formula, symmetry, method, result
fcc Ti, -, SCAN, conventional cell volume (4 atoms) 69.03 Å³
DyOCl, "Cmme, No. 67", DFT (PBE), unit cell volume 208.1 Å³; number of atoms in the cell 12
RbSc(CO3)2, "C2/c, No. 15", DFT (r2SCAN), unit cell volume (40 atoms) 534.0 Å³
Ca2BiO2(AsO4), Cmc21, r2SCANh, unit-cell volume 585.2 Å³; number of atoms in the cell 40